Simulation summary

When Sc7NCl12 (R-3) is calculated with DFT (r2SCAN), the largest atomic magnetic moment is 0.30 μB, the μ0M is 0.00 T, the absolute DOS spin polarization at EF is 68 % and the lowest energy among non-FM spin configurations, referenced to FM is 19 meV per magnetic atom.